Computed values

- tetragonal La5GeSe4 in No. 87, neutral H(i), 30-atom host supercell: r²SCAN largest shift of a host atom 0.167 Å
- BaSrSi in Pnma, neutral Sr-on-Ba antisite, 24-atom cell: r²SCAN largest shift of a host atom 0.055 Å
- La2RhBi4 in P-4m2, neutral Bi vacancy (site 3 of 3), 28-atom cell: r²SCAN largest shift of a host atom 0.260 Å
- trigonal Zn3PtSc3Si2 in No. 157, neutral Xe(i), 27-atom host supercell: r²SCAN largest shift of a host atom 2.327 Å
- In3Ga2P4As in Cm, neutral Cu interstitial, 30-atom cell: r²SCAN largest shift of a host atom 0.066 Å
- orthorhombic Ga3B2As5 in No. 44, neutral Va(As) (next to 1 B), 50-atom host supercell: r²SCAN largest shift of a host atom 0.575 Å
- tetragonal ordered In0.2Al0.8Sb in No. 119, neutral Al(i), 30-atom host supercell: r²SCAN largest shift of a host atom 0.061 Å
- ScZrS in P4/nmm, neutral Sc-on-Zr antisite, 24-atom cell: r²SCAN largest shift of a host atom 0.139 Å
- HfCoSi in P4/nmm, neutral Si interstitial, 24-atom cell: r²SCAN largest shift of a host atom 0.283 Å